Calculated properties

Crystal	Symmetry	Method	Result
monoclinic PbFeSe2O8	C2/m, No. 12	r2SCAN+U	shortest Se–O bond length 1.63 Å; shortest Fe–O bond length 2.03 Å; shortest Pb–O bond length 2.58 Å
triclinic Mn3ZnCaSi5O15	P-1, No. 2	r2SCAN+U	shortest Si–O bond length 1.59 Å; shortest Zn–O bond length 1.90 Å; shortest Mn–O bond length 2.08 Å; shortest Ca–O bond length 2.28 Å
orthorhombic GaBa2GeAs	Pmmn, No. 59	r2SCAN+rVV10	shortest Ga–As bond length 2.45 Å; shortest Ga–Ge bond length 2.54 Å; shortest Ba–As bond length 3.32 Å
hexagonal MnPtGa	P63/mmc	r2SCAN	shortest Pt–Ga bond length 2.50 Å; smallest manganese–manganese separation d_min 2.79 Å
monoclinic CuNaF5	C2/c, No. 15	r2SCAN	shortest Cu–F bond length 1.75 Å; shortest Na–F bond length 2.26 Å
LaPd2GeSb	P4/nmm	r2SCAN	shortest Pd–Ge bond length 2.52 Å; shortest Pd–Sb bond length 2.63 Å; shortest La–Ge bond length 3.35 Å
tetragonal AlGa	I4_1/amd, No. 141	r2SCAN	shortest Ga–Al bond length 2.80 Å
rhombohedral TiNiBi2O6	R3, No. 146	r2SCAN+U	shortest Ti–O bond length 1.89 Å; shortest Ni–O bond length 2.04 Å; shortest Bi–O bond length 2.25 Å